Computed values

Formula  Symmetry  System  Method  Calculated bandgap energy [eV]
AgCu2O4  Imma  -1% biaxial strain in the (010) plane  MS0  0.00